Calculated properties

With GGA-PBEsol, we obtain for Mn3As2 in C2/m (remark: other calculations of this phase find no net moment) a net magnetic moment per formula unit of 5.64 μB.
With r²SCAN+rVV10, we obtain for NiOsSb$_{4}$ in No. 12 a net magnetic moment per formula unit of 0.00 μB.
With rev-vdW-DF2, we obtain for TiSi3C3Sn in P3m1 a net magnetic moment per formula unit of 0.29 μB.
With r²SCAN, we obtain for BaYFe$_{4}$Si$_{4}$ in No. 123 a net magnetic moment per formula unit of 0.00 μB.
With GGA-PBEsol, we obtain for EuZn in No. 62 (remark: another spin order may be lower) a net magnetic moment per formula unit of 7.26 μB.
Calculations on AgCuNiF$_{6}$ in No. 146 with r²SCAN+U yield a net magnetic moment per formula unit of 0.00 μB.
Calculations on rhombohedral perovskite mercury titanate in No. 161 with GGA-PBE yield a net magnetic moment per formula unit of 0.00 μB.
With PBE+U, we obtain for Mn$_{2}$SeO$_{6}$ in No. 136 (remark: another spin order may be lower) a net magnetic moment per formula unit of 8.00 μB.